Within hybrid DFT (HSE06), rhombohedral Li2TlMnBr6 (R-3) is found to have a calculated minimum direct energy gap of 1.56 eV and a calculated band gap in the presence of spin-orbit coupling of 1.38 eV.
monoclinic K3Ca2TcO6 (C2/m) was studied in hybrid DFT (HSE06), where its calculated minimum direct energy gap equals 1.77 eV.
orthorhombic LuYCr2O8 (F222) was studied in hybrid DFT (HSE06), where its calculated minimum direct energy gap equals 2.31 eV.
Within hybrid DFT (HSE06), hexagonal ScZn3P3 (P63/mmc) is found to have a calculated minimum direct energy gap of 1.39 eV and a calculated band gap in the presence of spin-orbit coupling of 0.74 eV.
monoclinic C5H4CaN2O5 (P21/c) was studied in hybrid DFT (HSE06), where its calculated minimum direct energy gap equals 3.74 eV and its calculated band gap in the presence of spin-orbit coupling equals 3.73 eV.
triclinic Mg3Si4O10(O2) (P-1) was studied in hybrid DFT (HSE06), where its calculated minimum direct energy gap equals 5.65 eV.
orthorhombic yttrium orthoscandate (Pnma) was studied in DFT (r2SCAN), where its calculated minimum direct energy gap equals 5.06 eV.
rhombohedral CaTa2F12 (R-3) was studied in hybrid DFT (HSE06), where its calculated minimum direct energy gap equals 8.81 eV.
Ba3Sb2O6 (P-1) was studied in DFT (r2SCAN), where its calculated minimum direct energy gap equals 3.22 eV and its calculated band gap in the presence of spin-orbit coupling equals 3.17 eV.
tetragonal CaAgRhF6 (P42nm) was studied in DFT (r2SCAN), where its calculated minimum direct energy gap equals 2.16 eV.
tetragonal protactinium(IV) fluoride (P-421c) was studied in hybrid DFT (HSE06), where its calculated minimum direct energy gap equals 2.94 eV.
orthorhombic LiHgAsO4 (Cmcm) was studied in hybrid DFT (HSE06), where its calculated minimum direct energy gap equals 3.37 eV.
Within r2SCAN with spin-orbit coupling, chalcopyrite copper indium disulfide (on the r2SCAN structure) is found to have a calculated minimum direct energy gap of 0.33 eV. Measurements on it find a band gap of 1.55 eV (chalcopyrite).
Within hybrid DFT (HSE06), tetragonal Sr2HfGeO6 (I4/m) is found to have a calculated minimum direct energy gap of 6.45 eV.
monoclinic Li4PtIrO6 (C2) was studied in hybrid DFT (HSE06), where its calculated minimum direct energy gap equals 1.78 eV.
Within hybrid DFT (HSE06), triclinic C22H24N2NiO8 (P-1) is found to have a calculated minimum direct energy gap of 3.08 eV.